Crystal; Symmetry; Theory; Remark; Result
TcOs3Pt2Be2; P4mm; r2SCAN; -; "volume of the unit cell (8 atoms) 101.9 Å³; volume per atom 12.74 Å³"
C6H5N2NaO6; C2; r2SCAN+rVV10; -; conventional cell volume (80 atoms) 776.8 Å³
UMnZn2; P21/m; r2SCAN; -; "cell volume V 129.8 Å³; number of formula units Z 2"
CaYC4; Cmmm; N12; -; "volume of the unit cell 168.3 Å³; number of formula units Z 2"
ordered GaSb0.25As0.75; P-43m; PET-OMAD-S (machine-learned potential); -; unit cell volume (8 atoms) 192.9 Å³
Hf3CO2; I4/mmm; SevenNet-l3i5 (machine-learned potential); -; "unit cell volume 152.6 Å³; number of formula units Z 2"
NaSr2AsO; P4/mmm; r2SCAN+rVV10; -; "cell volume V 112.5 Å³; number of formula units Z 1"
Mo3VS8; Cmcm; GFN1-xTB (tight binding); doubtful: it relaxed to a cell whose proportions differ from the given one's by over 8%; "unit-cell volume 815.8 Å³; number of atoms in the cell 48"
Sr3Ga2As4; C2/c; r2SCAN; -; volume of the unit cell (36 atoms) 974.9 Å³
BaAuZn2Ga; I4mm; PBEsol; -; "cell volume (10 atoms) 215.2 Å³; volume per atom 21.52 Å³"
LaRh2P; Cmmm; PBEsol; -; unit cell volume (Z = 4) 285.6 Å³
ZrS2Br2; P-1; r2SCAN+D3(BJ)-ATM; -; "cell volume V 266.3 Å³; number of formula units Z 2; volume per atom 26.63 Å³"
L12 TiPd3; Pm-3m; HSE06; -; cell volume V (4 atoms) 58.66 Å³
MgZnO2; P4/mmm; PBEsol; -; "unit-cell volume 39.07 Å³; number of formula units Z 1"
Sc2Pd3Sn2; R3m; PBEsol; -; "unit-cell volume (hexagonal axes) 393.7 Å³; number of formula units Z 3"
Si5B2O13; P1; r2SCAN+rVV10; -; "volume of the unit cell (Z = 1) 264.2 Å³; volume per atom 13.21 Å³"